Crystal	Symmetry	Method	Result
orthorhombic Na2CdCl4	Pbam	r2SCAN	electron–LO-phonon coupling constant α_e 3.41; polaron binding energy E_pol (electron) 96 meV; electron polaron effective mass 0.91 m_0; average LO phonon energy 27 meV
monoclinic potassium neodymium tetraphosphate	P21	r2SCAN	electron–LO-phonon coupling constant α_e 3.00; polaron binding energy E_pol (electron) 178 meV; electron polaron effective mass 1.1 m_0; α_h 8.86; average LO phonon energy 57 meV
monoclinic Sr3W2O9	C2/c	r2SCAN	electron–LO-phonon coupling constant α_e 3.72; polaron binding energy E_pol (electron) 227 meV; electron polaron effective mass 2.9 m_0; α_h 6.64; average LO phonon energy 58 meV
olivine-type Ca2GeS4	-	r2SCAN+rVV10 and r2SCAN	electron–LO-phonon coupling constant α_e 2.20; polaron binding energy E_pol (electron) 90 meV; electron polaron effective mass 1.8 m_0; average LO phonon energy 40 meV
Ba3CaTa2O9	P-3m1	r2SCAN	electron–LO-phonon coupling constant α_e 2.90; polaron binding energy E_pol (electron) 186 meV; electron polaron effective mass 1.4 m_0; α_h 4.82; hole polaron stabilization energy 319 meV; hole polaron effective mass 8.2 m_0
monoclinic Pb2YSbO6	C2/c	r2SCAN	electron–LO-phonon coupling constant α_e 2.04; polaron binding energy E_pol (electron) 102 meV; electron polaron effective mass 0.67 m_0; average LO phonon energy 49 meV
triclinic Ag(C2H6N2S)(CN)	P-1	r2SCAN+rVV10 and r2SCAN	electron–LO-phonon coupling constant α_e 4.02; polaron binding energy E_pol (electron) 114 meV; electron polaron effective mass 6.2 m_0; α_h 3.91; hole polaron stabilization energy 118 meV; average LO phonon energy 28 meV
half-Heusler TiNiGe	F-43m	r2SCAN	electron–LO-phonon coupling constant α_e 0.234; polaron binding energy E_pol (electron) 9.5 meV; electron polaron effective mass 1.0 m_0; α_h 0.277; hole polaron stabilization energy 11 meV
triclinic PtB2S4O16	P-1	r2SCAN+rVV10 and r2SCAN	electron–LO-phonon coupling constant α_e 9.83; α_h 10.3; average LO phonon energy 108 meV
orthorhombic HgBeS2	Pna21	r2SCAN	electron–LO-phonon coupling constant α_e 0.871; polaron binding energy E_pol (electron) 26 meV; electron polaron effective mass 0.29 m_0; α_h 1.61; hole polaron stabilization energy 49 meV; average LO phonon energy 30 meV
InAlTeO6	P-31c	r2SCAN	electron–LO-phonon coupling constant α_e 1.37; polaron binding energy E_pol (electron) 97 meV; electron polaron effective mass 0.39 m_0; average LO phonon energy 70 meV
hexagonal RbCd(CO3)F	P-6c2	r2SCAN	electron–LO-phonon coupling constant α_e 3.35; polaron binding energy E_pol (electron) 146 meV; electron polaron effective mass 1.2 m_0; average LO phonon energy 42 meV